Simulation summary

crystal	space group	method	real dielectric function ε_1(633 nm)	imaginary permittivity ε″ at 633 nm
Ag8Se	I4/mmm, no. 139	r2SCAN meta-GGA	-7.9	18
La2Cu4ZnGe3	P-4m2, no. 115	r2SCAN meta-GGA	-0.65	14
Zn8Si	I4/mmm, no. 139	r2SCAN meta-GGA	-32	12
LaAu3Zn9	C2/m, no. 12	r2SCAN meta-GGA	-13	18
CsIrP	P4/nmm, no. 129	r²SCAN+rVV10	4.3	4.9
Th6CoTl2	P-62m, no. 189	r2SCAN meta-GGA	-14	28
YRh2Sb	P21/m, no. 11	r2SCAN meta-GGA	3.4	16
Ti2V4C3P3	C2/c, no. 15	r2SCAN meta-GGA	2.1	20
Ba2Pd4CuSb3	P-4m2, no. 115	r2SCAN meta-GGA	-1.1	11
Ni3Ir	P63/mmc, no. 194	r2SCAN meta-GGA	-12	29
MoZn2Al	P4/mmm, no. 123	r2SCAN meta-GGA	4.3	12
Mg14HfAl	Amm2, no. 38	r2SCAN meta-GGA	-25	19